Calculated properties

CsNO3 (Pmmn) | r2SCAN+rVV10 | pressure dependence of the mean index of refraction d⟨n⟩/dP 22.16 10⁻³ per GPa | largest stress-optical coefficient 11.6 per TPa | largest longitudinal-mode acousto-optic figure of merit 17.42 10⁻¹⁵ s³/kg | max. Brillouin FOM (n⁷p²/ρv) 223.6 10⁻⁹ m² s/kg